* CeBa₂F₈ in C2/m: r²SCAN electron density of states mass 26 m_e, effective density of conduction states at 300 K 3.3e+21 per cm³, distance to the next conduction band 0.07 eV, hole mass 22 m_e, hole density of states mass 35 m_e, effective density of valence states at 300 K 5.2e+21 per cm³
* PtNaCsBr₆ in P312: r²SCAN+rVV10 electron density of states mass 9.3 m_e, effective density of conduction states at 300 K 7.1e+20 per cm³, distance to the next conduction band 0.03 eV, hole mass 7.4 m_e, hole density of states mass 11 m_e, effective density of valence states at 300 K 9.5e+20 per cm³
* C₂H₈NO₂P in P2₁/c: r²SCAN+rVV10 electron density of states mass 0.98 m_e, effective density of conduction states at 300 K 2.4e+19 per cm³, distance to the next conduction band 0.23 eV, hole mass 2.3 m_e, hole density of states mass 2.2 m_e, effective density of valence states at 300 K 8.2e+19 per cm³
* IrZn₂CaO₆ in C2/c: r²SCAN electron density of states mass 3.7 m_e, effective density of conduction states at 300 K 1.8e+20 per cm³, distance to the next conduction band of its spin 0.17 eV, hole mass 2.2 m_e, hole density of states mass 2.6 m_e, effective density of valence states at 300 K 1e+20 per cm³
* AlMgYS₄ in Imma: r²SCAN electron density of states mass 0.36 m_e, effective density of conduction states at 300 K 5.5e+18 per cm³, distance to the next conduction band 1.24 eV, hole mass 1.3 m_e, hole density of states mass 2.0 m_e, effective density of valence states at 300 K 7.1e+19 per cm³
* PuULa₂N₆ in P2₁/c: r²SCAN electron density of states mass 2.6 m_e, effective density of conduction states at 300 K 1e+20 per cm³, distance to the next conduction band of its spin 0.05 eV, distance to the conduction bottom of the other spin 0.56 eV, hole mass 4.0 m_e, hole density of states mass 3.9 m_e
* ZrY₂O₅ in Pnma: r²SCAN electron density of states mass 0.79 m_e, effective density of conduction states at 300 K 1.8e+19 per cm³, distance to the next conduction band 0.73 eV, hole mass 1.5 m_e, hole density of states mass 1.4 m_e, effective density of valence states at 300 K 4.1e+19 per cm³
* Gd2GeBr2 in P-3m1: r²SCAN+rVV10 electron density of states mass 1.0 m_e, effective density of conduction states at 300 K 2.6e+19 per cm³, distance to the next conduction band of its spin 0.00 eV, hole mass 1.5 m_e, hole density of states mass 2.5 m_e, effective density of valence states at 300 K 9.8e+19 per cm³